DFT results

PBEsol+DMFT gives Co3Si [I4/mmm] an electronic specific heat coefficient C_el/T of 35.660 mJ/(mol K²).

PBEsol+DMFT predicts that Ta3Co4Ge2Si2 [Immm, No. 71] has an electronic specific heat coefficient C_el/T of 12.14 mJ/(mol K²).

PBEsol+DMFT gives MoCu (110) [P4/mmm, No. 123] (thickness t = 3.6 Å) an electronic specific heat coefficient C_el/T of 3.424 mJ/(mol K²).

PBEsol+DMFT predicts that Fe3InSnPb [Amm2, No. 38] has an electronic specific heat coefficient C_el/T of 215.40 mJ/(mol K²).

PBEsol+DMFT predicts that FeSc3N [Pm-3m] has an electronic specific heat coefficient C_el/T of 42.505 mJ/(mol K²).

PBEsol+DMFT gives TaRhCoZn [F-43m, No. 216] an electronic specific heat coefficient C_el/T of 13.164 mJ/(mol K²).

PBEsol+DMFT gives Mg3Ir2RhGa3 [P-62m, No. 189] an electronic specific heat coefficient C_el/T of 8.883 mJ/(mol K²).

PBEsol+DMFT predicts that YCoSn (100) [Pnma, No. 62] (thickness t = 7.2 Å) has an electronic specific heat coefficient C_el/T of 4.440 mJ/(mol K²).

PBEsol+DMFT predicts that Ag4Co [Ibam, No. 72] (+0.75% strain applied along the [100] axis) has an electronic specific heat coefficient C_el/T of 100.20 mJ/(mol K²).

PBEsol+DMFT gives Co2NiAl [Fm-3m, No. 225] (+0.8% strain applied along the [111] axis) an electronic specific heat coefficient C_el/T of 52.36 mJ/(mol K²).

PBEsol+DMFT predicts that Co4PdPt3 [Cm, No. 8] has an electronic specific heat coefficient C_el/T of 148.96 mJ/(mol K²).

PBEsol+DMFT predicts that HfTaMn2 [Cmmm, No. 65] has an electronic specific heat coefficient C_el/T of 11.184 mJ/(mol K²).

PBEsol+DMFT gives WPdAu3 [Cm, No. 8] an electronic specific heat coefficient C_el/T of 13.555 mJ/(mol K²).

PBEsol+DMFT predicts that moly disulfide (MoS2) [R-3m, No. 166] (fixed HfS2 cell) has an electronic specific heat coefficient C_el/T of 12.783 mJ/(mol K²).

PBEsol+DMFT gives Ta2WVS8 [Pmm2, No. 25] an electronic specific heat coefficient C_el/T of 29.51 mJ/(mol K²).

PBEsol+DMFT predicts that Ba2NiZn3Si2 [P3m1] has an electronic specific heat coefficient C_el/T of 8.112 mJ/(mol K²).

PBEsol+DMFT gives TiPtNiZn (100) [I-4m2, No. 119] (thickness t = 3.8 Å) an electronic specific heat coefficient C_el/T of 6.172 mJ/(mol K²).

PBEsol+DMFT gives titanium(IV) telluride (TiTe2) [Fd-3m, No. 227] an electronic specific heat coefficient C_el/T of 1.764 mJ/(mol K²).

PBEsol+DMFT predicts that Ba2NiCuAs2 [P-6m2, No. 187] (fixed Ba2NiAuAs2 cell) has an electronic specific heat coefficient C_el/T of 17.520 mJ/(mol K²).

PBEsol+DMFT gives MnCo [Pmma, No. 51] (under an applied pressure of 8 GPa) an electronic specific heat coefficient C_el/T of 6.890 mJ/(mol K²).

PBEsol+DMFT predicts that iron dicarbide (FeC2) [Cmmm, No. 65] (fixed FeB2 cell) has an electronic specific heat coefficient C_el/T of 10.728 mJ/(mol K²).

PBEsol+DMFT predicts that TiCo2Ge [P4_2/mmc, No. 131] has an electronic specific heat coefficient C_el/T of 22.868 mJ/(mol K²).

PBEsol+DMFT predicts that RuI3 [P63/mcm] (+4.5% shear strain between [0001] and [1-100]) has an electronic specific heat coefficient C_el/T of 14.768 mJ/(mol K²).

PBEsol+DMFT predicts that Mg2HfZrRh2Ga2 [P-4m2] has an electronic specific heat coefficient C_el/T of 11.544 mJ/(mol K²).